Calculated properties

## C4H8Cl2CoO2 (C2/c)
r²SCAN+rVV10 results
net spin moment: 0.18 μ_B/atom

## orthorhombic ScZr<sub>2</sub>Au (Immm)
r2SCAN meta-GGA results
net spin moment: 0.00 μ_B/atom

## cubic ZrTaZn<sub>4</sub> (F-43m)
r2SCAN meta-GGA results
net spin moment: 0.00 μ_B/atom

## LuBiRu2O7 (Imma)
r2SCAN meta-GGA results
net spin moment: 0.00 μ_B/atom